Bi$_{6}$NdBa [Fm$\bar{3}$m] by r2SCAN+rVV10 (remark: 4f moments left out) → net magnetic moment 0.00 μB/atom
CuSO$_{4}$ [P2$_{1}$/m] by r2SCAN → net magnetic moment 0.00 μB/atom
SnBeF$_{4}$ [P2$_{1}$] by r2SCAN → net magnetic moment 0.00 μB/atom
SnRe3As6 [I4/mmm] by r2SCAN+rVV10 → net magnetic moment 0.00 μB/atom
PI$_{4}$Br [R3m] by r2SCAN+D4 → net magnetic moment 0.00 μB/atom
MnO$_{2}$ [R$\bar{3}$m] by r2SCAN+rVV10 (remark: the magnetic order is undecided) → net magnetic moment 0.00 μB/atom
Fe$_{2}$NbB$_{4}$ [Immm] by r2SCAN → net magnetic moment 0.00 μB/atom
Ga$_{2}$CaSiO$_{6}$ [P$\bar{1}$] by r2SCAN → net magnetic moment 0.00 μB/atom
Zr$_{6}$BSe$_{3}$ [P6$_{3}$22] by PBE → net magnetic moment 0.00 μB/atom
NaCuCr2S4 [Ima2] by r2SCAN → net magnetic moment 0.75 μB/atom
GdMgTl2 [Fm-3m] by LDA → net magnetic moment 0.00 μB/atom
Li$_{2}$Mn$_{2}$S$_{3}$O$_{12}$ [Fmm2] by r2SCAN+U → net magnetic moment 0.00 μB/atom
ordered Mg$_{2.5}$Zn$_{0.5}$As$_{2}$ [C2] by r2SCAN+rVV10 → net magnetic moment 0.00 μB/atom
TaGaO$_{4}$ [Pbcn] by HSEsol → net magnetic moment 0.00 μB/atom
Ga$_{3}$SrLi [R$\bar{3}$m] by r2SCAN → net magnetic moment 0.00 μB/atom
VCuF$_{8}$ [P$\bar{1}$] by r2SCAN+U → net magnetic moment 0.20 μB/atom